First-principles data

r2SCAN+rVV10 with HSE06 band edges predicts that Sb on the Cu site in CuSbS₃ (No. 148) (in the growth that favours it most) (remark: further charges may be stable) has a formation energy at the VBM for charge state +2 of -0.54 eV, a formation energy at the VBM for charge state +1 of 0.29 eV and a formation energy at the VBM for charge state 0 of 1.15 eV.

r2SCAN with HSE06 band edges gives interstitial H in scheelite-type potassium pertechnetate (No. 88) (in the growth that favours it most) a formation energy at the VBM for charge state +1 of -2.09 eV and a formation energy at the VBM for charge state 0 of 1.15 eV.

r2SCAN with HSE06 band edges predicts that the Tm vacancy in half-Heusler TmPtSb (in the growth that favours it most) has a formation energy at the VBM for charge state 0 of 1.86 eV, a formation energy at the VBM for charge state -1 of 1.87 eV, a formation energy at the VBM for charge state -2 of 1.93 eV and a formation energy at the VBM for charge state -3 of 2.06 eV.

r2SCAN with HSE06 band edges gives N on the O site in N-wollastonite (YSiO₂N) (No. 15) (site 8f at 0.16 0.48 0.7, in the growth that favours it most) (remark: By its imaginary polar vibration the perfect crystal would distort at 0 K, and these numbers are for the undistorted form) a formation energy at the VBM for charge state -1 of 3.65 eV.

r2SCAN with HSE06 band edges predicts that interstitial H in stannite Cu2HgGeS4 (I-42m) (in the growth that favours it most) has a formation energy at the VBM for charge state +1 of 0.80 eV, a formation energy at the VBM for charge state 0 of 1.88 eV and a formation energy at the VBM for charge state -1 of 3.10 eV.

r2SCAN with HSE06 band edges gives N on O's site in BaSr2AlO4F (I4/mcm) (in the growth that favours it most) a formation energy at the VBM for charge state +2 of -0.80 eV, a formation energy at the VBM for charge state +1 of 0.35 eV, a formation energy at the VBM for charge state 0 of 1.55 eV and a formation energy at the VBM for charge state -1 of 4.21 eV.

r2SCAN with HSE06 band edges gives S on the Ge site in Ag₂GeS₃ (No. 36) (in the growth that favours it most) (remark: further charges may be stable) a formation energy at the VBM for charge state +1 of 1.32 eV, a formation energy at the VBM for charge state 0 of 1.15 eV, a formation energy at the VBM for charge state -1 of 2.21 eV and a formation energy at the VBM for charge state -2 of 3.79 eV.

r2SCAN with HSE06 band edges gives Zn on Ti's site in La2ZnTiO6 (P21/c) (in the growth that favours it most) a formation energy at the VBM for charge state -2 of 4.38 eV.

r2SCAN with HSE06 band edges gives the Zn vacancy in Zn₂OS (No. 122) (in the growth that favours it most) (remark: further charges may be stable) a formation energy at the VBM for charge state +4 of 0.27 eV, a formation energy at the VBM for charge state +3 of 1.00 eV, a formation energy at the VBM for charge state +2 of 1.10 eV, a formation energy at the VBM for charge state +1 of 2.60 eV, a formation energy at the VBM for charge state 0 of 2.56 eV and a formation energy at the VBM for charge state -2 of 5.44 eV.

r2SCAN+rVV10 with HSE06 band edges gives S vacancy in GaS (R-3m) (in the growth that favours it most) a formation energy at the VBM for charge state +1 of 1.76 eV, a formation energy at the VBM for charge state 0 of 1.64 eV, a formation energy at the VBM for charge state -1 of 3.13 eV, a formation energy at the VBM for charge state -2 of 4.85 eV and a formation energy at the VBM for charge state -3 of 7.89 eV.

r2SCAN+rVV10 with HSE06 band edges predicts that the Ba vacancy in Ba₂InSbSe₅ (No. 36) (site 4a at 0 0.11 0, in the growth that favours it most) (remark: By its imaginary polar vibration the perfect crystal would distort at 0 K, and these numbers are for the undistorted form) has a formation energy at the VBM for charge state +2 of 0.84 eV and a formation energy at the VBM for charge state -2 of 1.88 eV.

r2SCAN+rVV10 with HSE06 band edges gives a Sc substitutional on Mg in magnesium aluminum sulfide (Mg₂Al₂S₅) (No. 164) (in the growth that favours it most) a formation energy at the VBM for charge state +1 of -2.19 eV.

r2SCAN+rVV10 with HSE06 band edges predicts that Ge vacancy in AgInGeTe4 (I-4) (in the growth that favours it most) (remark: further charges may be stable) has a formation energy at the VBM for charge state +2 of 1.02 eV, a formation energy at the VBM for charge state +1 of 1.93 eV, a formation energy at the VBM for charge state 0 of 1.87 eV, a formation energy at the VBM for charge state -1 of 2.62 eV, a formation energy at the VBM for charge state -2 of 3.42 eV and a formation energy at the VBM for charge state -3 of 4.68 eV.

r2SCAN with HSE06 band edges predicts that Mo on the Y site in Y₂Mo₃O₁₂ (yttrium molybdate) (No. 32) (site 4c at 0.19 0.5 0.47, in the growth that favours it most) has a formation energy at the VBM for charge state +3 of -4.69 eV, a formation energy at the VBM for charge state +2 of -3.44 eV, a formation energy at the VBM for charge state +1 of -1.44 eV, a formation energy at the VBM for charge state 0 of 1.87 eV and a formation energy at the VBM for charge state -1 of 7.00 eV.

r2SCAN with HSE06 band edges predicts that a Cl substitutional on O in antiferrodistortive strontium titanate (site 4a at 0 0 0.25, in the growth that favours it most) (remark: further charges may be stable; By its imaginary polar vibration the perfect crystal would distort at 0 K, and these numbers are for the undistorted form) has a formation energy at the VBM for charge state 0 of 2.64 eV.

r2SCAN with HSE06 band edges gives a Cl substitutional on Se in PtGeSe (No. 29) (in the growth that favours it most) (remark: further charges may be stable) a formation energy at the VBM for charge state +1 of -0.07 eV and a formation energy at the VBM for charge state 0 of 0.78 eV.